Computed values

| crystal | symmetry | method | result |
|---|---|---|---|
| Na3Cu4S4 | C2/m | r2SCAN+rVV10 | energy width ΔE of the transparent range above the lowest plasmon resonance 0.00 eV; hyperbolic bandwidth 1.25 eV; chroma in the L*a*b* color space 3; CIELAB L* 50; a* (CIE 1976 L*a*b*) -3; CIELAB b* -1 |
| ScNi4Au | F-43m | r²SCAN | energy width ΔE of the transparent range above the lowest plasmon resonance 0.00 eV; hyperbolic bandwidth 0.00 eV; chroma in the L*a*b* color space 11; CIELAB L* 83; a* (CIE 1976 L*a*b*) 0.00; CIELAB b* 11 |
| ThAl2C2 | P63/mmc | r²SCAN | energy width ΔE of the transparent range above the lowest plasmon resonance 0.13 eV; hyperbolic bandwidth 0.00 eV; chroma in the L*a*b* color space 12; CIELAB L* 69; a* (CIE 1976 L*a*b*) 9; CIELAB b* 8 |
| MgPdSn | F-43m | r²SCAN | energy width ΔE of the transparent range above the lowest plasmon resonance 0.00 eV; hyperbolic bandwidth 0.00 eV; chroma in the L*a*b* color space 58; CIELAB L* 93; a* (CIE 1976 L*a*b*) -14; CIELAB b* 56 |
| Pt2CuAl4 | R-3m | r²SCAN | energy width ΔE of the transparent range above the lowest plasmon resonance 0.00 eV; hyperbolic bandwidth 0.00 eV; chroma in the L*a*b* color space 34; CIELAB L* 77; a* (CIE 1976 L*a*b*) 24; CIELAB b* 24 |
| Ca2ThS3 | P4/nmm | r²SCAN | energy width ΔE of the transparent range above the lowest plasmon resonance 0.00 eV; hyperbolic bandwidth 0.85 eV; chroma in the L*a*b* color space 19; CIELAB L* 50; a* (CIE 1976 L*a*b*) 15; CIELAB b* 12 |
| RbBa3Bi4O12 | R-3c | r²SCAN | energy width ΔE of the transparent range above the lowest plasmon resonance 0.55 eV; hyperbolic bandwidth 0.00 eV; chroma in the L*a*b* color space 21; CIELAB L* 31; a* (CIE 1976 L*a*b*) -10; CIELAB b* -19 |
| Pt4Al5Si3 | I-42m | r²SCAN | energy width ΔE of the transparent range above the lowest plasmon resonance 0.00 eV; hyperbolic bandwidth 0.00 eV; chroma in the L*a*b* color space 57; CIELAB L* 84; a* (CIE 1976 L*a*b*) 5; CIELAB b* 57 |
| MgAgSb (magnesium silver antimonide) | F-43m | r²SCAN | energy width ΔE of the transparent range above the lowest plasmon resonance 0.03 eV; hyperbolic bandwidth 0.00 eV; chroma in the L*a*b* color space 8; CIELAB L* 73; a* (CIE 1976 L*a*b*) 1; CIELAB b* -8 |
| ZrSCl | Pmmn | r²SCAN | energy width ΔE of the transparent range above the lowest plasmon resonance 0.43 eV; hyperbolic bandwidth 1.99 eV; chroma in the L*a*b* color space 27; CIELAB L* 66; a* (CIE 1976 L*a*b*) 1; CIELAB b* 27 |
| Ba2PbBiO6 | Fm-3m | r²SCAN | energy width ΔE of the transparent range above the lowest plasmon resonance 0.76 eV; hyperbolic bandwidth 0.00 eV; chroma in the L*a*b* color space 21; CIELAB L* 29; a* (CIE 1976 L*a*b*) -11; CIELAB b* -17 |
| KW2O6 | Fm-3m | r²SCAN | energy width ΔE of the transparent range above the lowest plasmon resonance 1.41 eV; hyperbolic bandwidth 0.00 eV; chroma in the L*a*b* color space 56; CIELAB L* 28; a* (CIE 1976 L*a*b*) 54; CIELAB b* -14 |
| AcBiTe | P4/nmm | r²SCAN | energy width ΔE of the transparent range above the lowest plasmon resonance 0.00 eV; hyperbolic bandwidth 1.54 eV; chroma in the L*a*b* color space 12; CIELAB L* 54; a* (CIE 1976 L*a*b*) 9; CIELAB b* -9 |
| Sc3Ti2N5 | I4/mmm | r²SCAN | energy width ΔE of the transparent range above the lowest plasmon resonance 0.13 eV; hyperbolic bandwidth 0.00 eV; chroma in the L*a*b* color space 10; CIELAB L* 50; a* (CIE 1976 L*a*b*) -4; CIELAB b* -9 |
| CsCu4Se3 | P4/mmm | r2SCAN+rVV10 | energy width ΔE of the transparent range above the lowest plasmon resonance 0.42 eV; hyperbolic bandwidth 0.00 eV; chroma in the L*a*b* color space 4; CIELAB L* 54; a* (CIE 1976 L*a*b*) -4; CIELAB b* -1 |
| NaCaCu2O4 | Amm2 | r2SCAN+rVV10 | energy width ΔE of the transparent range above the lowest plasmon resonance 0.00 eV; hyperbolic bandwidth 1.69 eV; chroma in the L*a*b* color space 13; CIELAB L* 52; a* (CIE 1976 L*a*b*) 9; CIELAB b* -9 |
| Na4Bi2Te | I4/mmm | r²SCAN | energy width ΔE of the transparent range above the lowest plasmon resonance 0.11 eV; hyperbolic bandwidth 2.41 eV; a* (CIE 1976 L*a*b*) -8; smallest eigenvalue of the plasma frequency tensor 0.25 eV; plasmonic figure of merit −ε′/ε″ at 633 nm 2.28; optical reflectance for 633 nm light 67 % |
| Ba5Au4Te3 | P-3m1 | r2SCAN+rVV10 | energy width ΔE of the transparent range above the lowest plasmon resonance 0.00 eV; hyperbolic bandwidth 0.38 eV; chroma in the L*a*b* color space 10; CIELAB L* 62; a* (CIE 1976 L*a*b*) -1; CIELAB b* 10 |
| HgTaS2 | Pbcm | r2SCAN+rVV10 | energy width ΔE of the transparent range above the lowest plasmon resonance 0.00 eV; hyperbolic bandwidth 0.85 eV; chroma in the L*a*b* color space 3; CIELAB L* 59; a* (CIE 1976 L*a*b*) 2; CIELAB b* -3 |
| Ta3O7 | I-4m2 | r2SCAN+rVV10 | energy width ΔE of the transparent range above the lowest plasmon resonance 2.54 eV; hyperbolic bandwidth 0.31 eV; chroma in the L*a*b* color space 29; CIELAB L* 34; a* (CIE 1976 L*a*b*) 29; CIELAB b* 2 |
| NiS2 (nickel disulfide) | P-4m2 | r²SCAN | energy width ΔE of the transparent range above the lowest plasmon resonance 0.00 eV; hyperbolic bandwidth 0.00 eV; chroma in the L*a*b* color space 5; CIELAB L* 81; a* (CIE 1976 L*a*b*) -1; CIELAB b* 4 |
| Ag6ClF2 | P-3m1 | r2SCAN+rVV10 | energy width ΔE of the transparent range above the lowest plasmon resonance 0.25 eV; hyperbolic bandwidth 0.74 eV; chroma in the L*a*b* color space 33; CIELAB L* 50; a* (CIE 1976 L*a*b*) 33; CIELAB b* -3 |
| Rb3I2 | R-3m | r²SCAN | energy width ΔE of the transparent range above the lowest plasmon resonance 4.19 eV; hyperbolic bandwidth 0.94 eV; chroma in the L*a*b* color space 40; CIELAB L* 40; a* (CIE 1976 L*a*b*) 18; CIELAB b* 36 |
| LiSrBiTe | I4/mmm | r2SCAN+rVV10 | energy width ΔE of the transparent range above the lowest plasmon resonance 0.01 eV; hyperbolic bandwidth 1.91 eV; chroma in the L*a*b* color space 37; CIELAB L* 66; a* (CIE 1976 L*a*b*) 24; CIELAB b* 28 |
| KNa2Bi3 | Pmmm | r2SCAN+rVV10 | energy width ΔE of the transparent range above the lowest plasmon resonance 0.19 eV; hyperbolic bandwidth 2.27 eV; chroma in the L*a*b* color space 4; CIELAB L* 83; a* (CIE 1976 L*a*b*) 2; CIELAB b* -3 |
| CaTe3 | P4/mmm | r2SCAN+rVV10 | energy width ΔE of the transparent range above the lowest plasmon resonance 0.00 eV; hyperbolic bandwidth 0.00 eV; chroma in the L*a*b* color space 20; CIELAB L* 94; a* (CIE 1976 L*a*b*) -3; CIELAB b* 19 |
| MgNi2Sb | Fm-3m | r²SCAN | energy width ΔE of the transparent range above the lowest plasmon resonance 0.00 eV; hyperbolic bandwidth 0.00 eV; chroma in the L*a*b* color space 14; CIELAB L* 82; a* (CIE 1976 L*a*b*) -8; CIELAB b* 12 |
| AcTe2 | P4/nmm | r2SCAN+rVV10 | energy width ΔE of the transparent range above the lowest plasmon resonance 0.00 eV; hyperbolic bandwidth 1.49 eV; chroma in the L*a*b* color space 15; CIELAB L* 49; a* (CIE 1976 L*a*b*) 11; CIELAB b* -10 |
| CaCu4P2 | R-3m | r2SCAN+rVV10 | energy width ΔE of the transparent range above the lowest plasmon resonance 0.00 eV; hyperbolic bandwidth 0.00 eV; chroma in the L*a*b* color space 1; CIELAB L* 73; a* (CIE 1976 L*a*b*) 0.00; CIELAB b* 1 |
| Sr3Bi4I2 | I4/mmm | r²SCAN | energy width ΔE of the transparent range above the lowest plasmon resonance 0.00 eV; hyperbolic bandwidth 2.00 eV; chroma in the L*a*b* color space 18; a* (CIE 1976 L*a*b*) -2; CIELAB b* 18; smallest eigenvalue of the plasma frequency tensor 0.26 eV |
| Na4PtH4 | I4/m | r2SCAN+rVV10 | energy width ΔE of the transparent range above the lowest plasmon resonance 0.58 eV; hyperbolic bandwidth 0.00 eV; chroma in the L*a*b* color space 2; CIELAB L* 69; a* (CIE 1976 L*a*b*) 1; CIELAB b* -1 |
| LiZrSe2 | P-3m1 | r2SCAN+rVV10 | energy width ΔE of the transparent range above the lowest plasmon resonance 0.23 eV; hyperbolic bandwidth 0.86 eV; chroma in the L*a*b* color space 16; CIELAB L* 63; a* (CIE 1976 L*a*b*) -13; CIELAB b* 10 |